Calculated properties

Task: estimate the HISS result for rhombohedral ordered InAs₀.₄Sb₀.₆ [No. 160].
Answer: volume of the unit cell (hexagonal axes) 951.9 Å³, number of atoms in the cell 30 and volume per atom 31.73 Å³